We ran r2SCAN on zinc-blende GaAs [F-43m] and found that its r2SCAN electron-phonon coupling constant λ at a doping of 0.1 electrons per atom is 0.68, its r2SCAN logarithmically averaged phonon energy ħω_log with 0.1 added electrons per atom is 9.4 meV, its anisotropic T_c at a doping of 0.1 electrons per atom (r2SCAN) is 3.1 K and its r2SCAN superconducting transition temperature at a doping of 0.1 electrons per atom is 3.0 K.
We ran PBEsol on intermetallic Ti6ZnSn [P4/mmm, No. 123] (SL with (m, n) = (1, 1)) and found that its electronic density of states near the Fermi level (within about 0.4 eV) is 1.246 states/eV per atom.
We ran r2SCAN+rVV10 on germanium telluride [Cmc21, No. 36] (constrained to the SiTe lattice) and found that its average distance from each atom to its closest neighbor is 2.524 Å and its average Ge-site bond length (4 nearest neighbors) is 2.524 Å.
We ran OFR2 on TiTaZn4 [P4/mmm] (on the lattice of TiVZn4) and found that its electronic density of states near the Fermi level (within about 0.2 eV) is 0.459 states/eV per atom.
We ran PBEsol on intermetallic CaAuLi [Imm2, No. 44] (under an applied pressure of 6 GPa) (remark: without LO-TO splitting) and found that its highest-frequency Γ mode without LO–TO splitting is 420 cm⁻¹.
When HfPdAg [I4mm] is calculated with r2SCAN, the λ_dip (reflectance) is 410 nm and the reflectivity at the dip is 36 %.
We ran r2SCAN+rVV10 with HSE06 band edges on an Al monovacancy (V(Al)) in ordered In0.5Al0.5Sb [I-42d, No. 122] (growth conditions most conducive to defect formation) (remark: further charges may be stable) and found that its defect formation energy at the valence band maximum (q = +1) is 2.14 eV, its defect formation energy at the valence band maximum (q = 0) is 2.70 eV, its defect formation energy at the valence band maximum (q = -1) is 2.81 eV, its defect formation energy at the valence band maximum (q = -2) is 3.23 eV and its defect formation energy at the valence band maximum (q = -3) is 3.95 eV.
When Ga3AlN3P [P3m1, No. 156] is calculated with PBEsol (remark: doubtful), the ab-plane electron-phonon resistivity at room temperature is 28.50 uOhm cm, the ρ_c (phonon-limited, 300 K) is 36.66 uOhm cm, the total EPC strength λ is 0.166 and the electron mean free path at room temperature is 37.05 nm.
When amorphous Sb22Ge19Se59 is calculated with r2SCAN+D3 (remark: a learned potential made the glass), the form. energy is -0.178 eV per atom.
We ran PBEsol on titanite-type CaGe2O5 [C2/c] (+1% biaxial strain in the (001) plane) (remark: without LO-TO splitting) and found that its highest-frequency Γ mode without LO–TO splitting is 832 cm⁻¹.
When CrAlGe (chromium aluminum germanide) [Fdd2, No. 43] is calculated with r2SCAN, the B_0 is 86 GPa.
When p-type carriers in Fe3Al2Si3 (iron aluminum silicide) [P-1, No. 2] is calculated with HSE06 + spin-orbit coupling, the Seebeck coefficient S at T = 600 K and doping concentration 1e+18 cm⁻³ is 591 μV K⁻¹, the Seebeck coefficient S at T = 600 K and doping concentration 1e+19 cm⁻³ is 394 μV K⁻¹, the Seebeck coefficient S at T = 600 K and doping concentration 1e+20 cm⁻³ is 205 μV K⁻¹ and the Seebeck coefficient S at T = 600 K and doping concentration 1e+21 cm⁻³ is 66 μV K⁻¹.